DFT results

Tl3SiTe3 (P-1) by r2SCAN+rVV10 -> volume 33.5 Å3/atom
LiScAlBiO6 (R3), -3% uniaxial strain along [1-100] by r²SCAN -> volume 10.8 Å3/atom
Ba2Pt2In3 (C2/m) by r²SCAN -> volume 27.1 Å3/atom
V9Si8O23F4 (P-1) by r2SCAN+rVV10 -> volume 11.6 Å3/atom